{"formula": "Al2Au2MgSr", "sg": "P-3m1", "xc": "r²SCAN", "bulk modulus B [GPa]": 70}